Calculated properties

CoIn5 (I4/mcm), (100) surface, 3.5 Å film by DFT (PBEsol) → workfunction 3.73 eV
Ba2CoReO6 (Fm-3m) by r2SCAN+U → 2p-projected electron count per O site in the occupied bands 5.0, mean energy of the filled oxygen 2p states measured from the valence band edge -4.50 eV
F7Mn6O5 (P1) by r2SCAN+U → saturation magnetization 1.43 T
PSe2Ti2, two-dimensional crystal by rVV10 → workfunction 5.44 eV
SbTi3 (Cmcm) by HSE06 hybrid DFT → DOS near EF (about ±0.2 eV) 0.717 states/eV per atom
AuRhSc2 (P4/mmm) by r2SCAN meta-GGA → elastic shear modulus 36.8 GPa, E-modulus 101 GPa, Poisson's ratio σ 0.37, ρ 9.00 g cm⁻³, bulk modulus under hydrostatic loading 131 GPa, universal anisotropy index (5G_V/GR + KV/KR − 6) 0.52
tetragonal spinel Cr2CuO4 by r2SCAN+U → average Bader volume of Cu 10.9 Å^3, average Bader volume of Cr 7.5 Å^3, average Bader volume of O 11.3 Å^3
Sc5TiIn2 (Amm2) by r2SCAN meta-GGA → second-order elastic constant C44 40.6 GPa, second-order elastic constant C55 45.2 GPa, second-order elastic constant C66 49.0 GPa
LaPS4 (I41/acd) by r2SCAN+rVV10 → electron density-of-states effective mass 6.3 m0, effective density of states for electrons at T = 300 K 4e+20 cm^-3, energy distance from the lowest conduction band to the next 0.00 eV, mh* 3.5 m0, hole density-of-states effective mass 6.3 m0, effective density of states in the valence band at 300 K 4e+20 cm^-3
MnRhSe4 (P2/m) by r2SCAN+rVV10 → Bader partial charge averaged over Mn sites 1.12 e, Bader partial charge averaged over Rh sites 0.33 e, Bader partial charge averaged over Se sites -0.36 e
Al2FeSb3 (P3m1) by r2SCAN meta-GGA → maximum atomic magnetic moment μ_max 3.41 Bohr magnetons, saturation magnetization 0.00 T, energy advantage of parallel spin alignment over the best alternative arrangement -195 meV per magnetic atom
AlCdCuS3 (C2221) by r2SCAN meta-GGA → elastic shear modulus 27 GPa, E-modulus 74 GPa